Simulation summary

LAK run on cubic ZrO2 [Fm-3m] finished: volume of the conventional unit cell = 135.2 Å³, number of formula units Z = 4, volume per atom = 11.27 Å³
HSE06 run on SnGa2Pt2 [P-3m1] finished: volume of the conventional unit cell = 90.64 Å³, number of formula units Z = 1
r2SCAN run on Rh2BaSiS6 [P-1] finished: volume of the conventional unit cell = 1770 Å³, number of formula units Z = 8
PET-MAD-S 1.6+D3(BJ) (machine-learned potential) run on Cu4Hg2Si2Te7S [P1] finished: volume of the conventional unit cell = 423.9 Å³, number of atoms in the cell = 16